Compound & Symmetry & Theory & Result \\
\hline
monoclinic AcAsSe & P2$_{1}$/m & r²SCAN+rVV10 & volume of the unit cell (12 atoms) 338.2 Å³ \\
monoclinic Pt$_{3}$Cd$_{4}$ & C2/m & PET-OMat-S (machine-learned potential) & cell volume V 293.8 Å³; number of formula units Z 2 \\
tetragonal Mg$_{5}$Zn$_{2}$O$_{7}$ & I4/mmm & revPBE+D3(BJ) & unit cell volume (Z = 2) 268.9 Å³; volume per atom 9.603 Å³ \\
orthorhombic K$_{4}$RaH$_{6}$ & Cmcm & DFT (r2SCAN) & unit cell volume 1003 Å³; number of formula units Z 4; volume per atom 22.79 Å³ \\
Zr3Cu & P4/mmm & DFT (PBEsol) & unit-cell volume 78.07 Å³; number of atoms in the cell 4 \\
Mg3GaN3 & C2/m & DFT (r2SCAN) & cell volume (Z = 4) 339.4 Å³ \\
Sc2Cu3 & I4/mmm & DFT (r2SCAN) & conventional cell volume 157.3 Å³; number of formula units Z 2 \\
Ag2CdSnSeS3 & Pm & DFT (PBEsol) & unit cell volume (Z = 1) 197.9 Å³ \\